Calculated properties

Calculations on NbMo3S6Se2 [Pm] with GFN1-xTB (tight binding) (remark: doubtful: it relaxed to a cell whose proportions differ from the given one's by over 8%) yield a volume of the unit cell (Z = 1) of 211.8 Å³.